Computed values

Within HSE, the (100) C4H4BrCsN2O3 surface [P2_1/c, monoclinic] (terminated by Br over CsO, from the bulk band edges) is found to have a surface ionisation energy of 6.58 eV.

EuZn2GaSi [I4mm, tetragonal] was studied in PET-OMat-S (machine-learned potential), where its lowest q = 0 optical phonon frequency ν_opt (minus sign if imaginary) equals 67.69 1/cm.

SrMg3In2 [C2/m, monoclinic] was studied in r²SCAN, where its shear modulus G equals 19.6 GPa, its Young modulus equals 49.9 GPa, its Poisson ratio (ν) equals 0.27, its ρ_calc equals 3.93 g cm⁻³, its incompressibility K equals 36.4 GPa and its universal anisotropy index (5G_V/GR + KV/KR − 6) equals 1.0.

Within r2SCAN with HSE06 band edges, antisite selenium on the sulfur sublattice in CuInSeS [Cc, monoclinic] (in the growth environment that most promotes this defect) is found to have a midgap formation energy of 0.01 eV.

CsBaAs [Pnma] was studied in r2SCAN+rVV10, where its per-atom electron population of the occupied As(4p) states equals 4.9 and its occupied As 4p band centre relative to the VBM equals -0.61 eV.

Within r²SCAN, Sr6PdAg5 [Cmmm] is found to have a color coordinate L* of 76, a CIELAB a* (+ red, − green) of -6, a b* value of 1 and a C* (CIELAB color) of 6.

Zr8Co2N [C2/m] was studied in r²SCAN, where its bulk modulus B equals 114 GPa.

Within HSE, the (100) surface of zinc-blende GaSb [F-43m] (ending in half a plane of Ga over Sb, from the bulk band edges) is found to have a surface ionisation energy of 4.54 eV. In the lab, GaSb (F-43m) shows a surface ionisation energy of 4.76 eV.

Bi2TeI [R-3m, rhombohedral] was studied in r2SCAN+rVV10, where its E_above_hull equals 20 meV/atom, its cohesive energy per atom equals 2.55 eV atom⁻¹, its ρ_calc equals 7.32 g cm⁻³ and its formation energy per atom including spin-orbit coupling equals -0.247 eV atom⁻¹.

Within r²SCAN, Nb5Si2As [I4/mcm, tetragonal] is found to have a mean atomic volume of 16.2 Å3/atom.

Within r2SCAN+rVV10, K4Sr2TiAs4 [Cc, monoclinic] is found to have an average partial charge on potassium by Bader partitioning of 0.73 e, an average partial charge on strontium by Bader partitioning of 1.41 e, an average partial charge on titanium by Bader partitioning of 1.46 e and an average partial charge on arsenic by Bader partitioning of -1.81 e.

Within HSE, CaReF6 [R-3, rhombohedral] is found to have a total magnetic moment per atom of 0.38 μB per atom.